At the DFT-PBEsol level, ScTi2N3 (Immm) shows a square-wire resistivity ρ (w = 8 nm, T = 300 K) of 22.1 uOhm cm.

At the DFT-PBEsol level, Zr₆RuBi₂ (P6̄2m) shows a square-wire resistivity ρ (w = 8 nm, T = 300 K) of 69.2 uOhm cm.

At the DFT-PBEsol level, LiIn₂ (Cmcm) shows a square-wire resistivity ρ (w = 8 nm, T = 300 K) of 24.0 uOhm cm.

According to DFT-PBEsol, RbPd₂As₂ (C2/m) has a square-wire resistivity ρ (w = 8 nm, T = 300 K) of 34.2 uOhm cm.